Formula & Space group & Theory & Result \\
\hline
LiPdCd$_2$ intermetallic & Fm$\bar{3}$m, #225 & r2SCAN & mean Bader basin volume (Li) 3.6 Å³; mean Bader basin volume (Pd) 21.8 Å³; mean Bader basin volume (Cd) 21.4 Å³ \\
SrGdCuSe$_2$S & Cmcm, #63 & r2SCAN & mean Bader basin volume (Sr) 19.2 Å³; mean Bader basin volume (Gd) 16.6 Å³; mean Bader basin volume (Cu) 14.2 Å³; mean Bader basin volume (Se) 32.6 Å³; mean Bader basin volume (S) 26.6 Å³ \\
lanthanum aluminum germanide La$_3$AlGe & Fmmm, #69 & r2SCAN & mean Bader basin volume (La) 26.4 Å³; mean Bader basin volume (Al) 32.2 Å³; mean Bader basin volume (Ge) 31.9 Å³ \\
Sr$_2$MgPt$_2$Al intermetallic & Ibam, #72 & r2SCAN & mean Bader basin volume (Sr) 21.3 Å³; mean Bader basin volume (Mg) 6.7 Å³; mean Bader basin volume (Pt) 43.3 Å³; mean Bader basin volume (Al) 8.4 Å³ \\
zinc indium rhodium oxide ZnInRhO$_4$ & Imma, #74 & r2SCAN & mean Bader basin volume (Zn) 11.5 Å³; mean Bader basin volume (In) 11.1 Å³; mean Bader basin volume (Rh) 11.9 Å³; mean Bader basin volume (O) 12.1 Å³ \\
V3WCr4 & P4/mmm & r2SCAN & mean Bader basin volume (V) 11.3 Å³; mean Bader basin volume (W) 16.8 Å³; mean Bader basin volume (Cr) 13.1 Å³ \\
cesium sodium bismuth bromide CsNa$_2$BiBr$_6$ & R3, #146 & r2SCAN+rVV10 & mean Bader basin volume (Cs) 40.3 Å³; mean Bader basin volume (Na) 9.6 Å³; mean Bader basin volume (Bi) 23.0 Å³; mean Bader basin volume (Br) 42.6 Å³ \\
Nb$_4$BBi$_2$ & I4/m, #87 & r2SCAN & mean Bader basin volume (Nb) 15.8 Å³; mean Bader basin volume (B) 10.4 Å³; mean Bader basin volume (Bi) 30.1 Å³ \\